Computed values

Compound; Symmetry; Case; Functional; Ruthenium isomer shift referenced to metallic ruthenium [mm/s]; e²qQ for Ru [mm/s]; V_zz(Ru) [×10²¹ V/m²]; EFG asymmetry parameter η at the Ru site
hexagonal Al3 Gd2 Ru1; P6_3/mmc; 99Ru Mössbauer spectroscopy; r2SCAN; -0.25; 0.06; 0.75; 0.00
Sc3RuCu2; Cmmm; 99Ru Mössbauer spectrum; r2SCAN; 0.08; 0.14; 1.75; 0.26
RaRuTeO6; P312; 99Ru Mössbauer spectrum; r2SCAN; -0.25; -1.43; -18.4; 0.00
RuIr2Te6; C2/m; 99Ru Mössbauer spectrum; r2SCAN; -0.56; -0.27; -3.47; 0.22